First-principles data

Q: What does GGA-PBEsol give for Au2Cu2SnBi (Cmmm, No. 65)?
A: The unit cell volume is 448.8 Å³ and the number of formula units Z is 4.

Q: What does r²SCAN give for Gd3CoNi (C2/m)?
A: The unit cell volume is 465.8 Å³, the number of atoms in the cell is 20 and the volume per atom is 23.29 Å³.

Q: What does HSE12 give for HfRh2Co (P4/mmm)?
A: The unit cell volume (Z = 1) is 59.21 Å³.

Task: estimate the HSE06+D3 result for LaClBrI (R3m, No. 160).
Answer: unit cell volume (hexagonal axes) 425.6 Å³, number of formula units Z 3 and volume per atom 35.46 Å³

Task: estimate the r²SCAN result for Y3ZrH8 (Pm-3m, No. 221).
Answer: unit cell volume (Z = 1) 131.8 Å³

Task: estimate the GGA-PBEsol result for zinc-blende BP.
Answer: unit cell volume (8 atoms) 92.60 Å³ and volume per atom 11.57 Å³

Q: What does r²SCAN+U give for CaMnAl2O6 (C2/m, No. 12)?
A: The unit cell volume (Z = 2) is 227.4 Å³.

Q: What does r²SCAN give for Nb2OsH2 (I4/mmm, No. 139)?
A: The unit cell volume (10 atoms) is 107.1 Å³.